Calculated properties

| Compound | Space group | Case | Functional | Result |
|---|---|---|---|---|
| Mn₂YSrO₆ | Pmn2₁ | - | r²SCAN+U | states at the Fermi level 0.14 per eV per atom |
| cementite-type Co₃C | - | gallium dissolved at low concentration | r2SCAN | heat of solution of Ga 0.55 eV; heat of solution of Ga at saturation 0.92 eV; change of volume by one atom of Ga 3.4 Å³ |
| Pt2Mo-type Ni₂Mo | - | - | r2SCAN | nearest neighbours (Mo–Ni) 2.53 Å |
| ZnScCsF₆ | P312 | - | optB88-vdW | volume 18.0 Å³ per atom |